Q: What does r²SCAN give for Cu₆ZnAl₂ (C2/c, #15)?
A: The formation energy is -0.14 eV per atom.

Task: estimate the r²SCAN result for Ca₃Sn₁₃ (Amm2, #38).
Answer: states at the Fermi level per eV per atom of its element (Ca 3d) 0.26, states at the Fermi level per eV per atom of its element (Sn 5s) 0.069 and states at the Fermi level per eV per atom of its element (Sn 5p) 0.34

Q: What does AFQMC on the volume (with the RPA's size correction) give for Zn4O2NF (Cmcm)?
A: The bulk modulus by AFQMC is 105 GPa, the volume by AFQMC is 13.24 Å³ per atom and the correction by AFQMC to the volume is 1.1 %.

Q: What does r²SCAN give for Li₂Rh (P6/mmm, #191)?
A: The density is 4.88 g/cm³, the energy above competing phases is 25 meV/atom, the cohesive energy is 3.00 eV/atom and the states at Fermi level is 0.28 per eV per atom.

Task: estimate the r²SCAN+rVV10 result for Cs₂ZrTe₃ (Cmcm, #63).
Answer: shear modulus 5.4 GPa, Young's modulus 14.7 GPa, Poisson ratio 0.36, density 4.64 g/cm³, hydrostatic bulk modulus 16.4 GPa and universal anisotropy index 5.9

Task: estimate the r²SCAN+rVV10 shifted to the HSE06 gap result for CsAlP2Se2S5 (C2).
Answer: refractive index at long wavelengths 2.26, electronic permittivity 5.12, refractive index at 589 nm 2.38, birefringence at long wavelengths 0.162, birefringence at 589 nm 0.216 and Abbe number 13

Q: What does PBEsol give for In₂AlP₂As (P3̄m1, #164)?
A: The lowest optical phonon at the zone centre (negative if imaginary) is 83.82 cm⁻¹.

Task: estimate the r²SCAN result for BaIr4Ge6 (Fmm2).
Answer: reflectance (450 nm) 48 %, reflectance (550 nm) 47 %, reflectance (633 nm) 47 % and reflectance (650 nm) 46 %

Q: What does r²SCAN + spin-orbit coupling give for electrons in Sr4GaTaO8 (Cmmm)?
A: The Seebeck coefficient at 300 K (doping 1e+18 per cm³) is -550 μV/K, the Seebeck coefficient at 300 K (doping 1e+19 per cm³) is -353 μV/K, the Seebeck coefficient at 300 K (doping 1e+20 per cm³) is -170 μV/K and the Seebeck coefficient at 300 K (doping 1e+21 per cm³) is -68 μV/K.

Q: What does r²SCAN give for MgTiZn₃ (P1̄, #2)?
A: The states at the Fermi level is 0.44 per eV per atom.

Q: What does r²SCAN+rVV10 give for Ba₁₂P₆N (R3̄, #148)?
A: The electrons outside the atoms per formula unit is 0.21.

Task: estimate the r²SCAN result for Sr2ScPd7P3 (I-4m2).
Answer: superconducting temperature at other mu star (0.10) 0.00 K and superconducting temperature at other mu star (0.16) 0.00 K

Q: What does r²SCAN shifted to the HSE06 gap give for TlCd₂SbO₆ (R3, #146)?
A: The refractive index at long wavelengths is 2.19, the electronic permittivity is 4.80, the refractive index at 589 nm is 2.38, the birefringence at long wavelengths is 0.053, the birefringence at 589 nm is 0.000 and the onset of direct absorption at 1 per μm is 2.19 eV.

Task: estimate the MACE-MPA-0 (machine-learned potential) result for Mn₂Li₃Au₃ (Pmmm, #47) (remark: not the ground state; without LO-TO splitting).
Answer: highest zone-center phonon 371 cm⁻¹

Task: estimate the r²SCAN result for ordered ZnSn₀.₅Ge₀.₅N₂ (Pmn2₁, #31).
Answer: bulk modulus 169 GPa

Task: estimate the r²SCAN+U result for Ca₃Cr₃(PO₄)₄ (P1̄, #2).
Answer: other spins edge below the valence band top 0.32 eV and other spins edge above the conduction band bottom 0.03 eV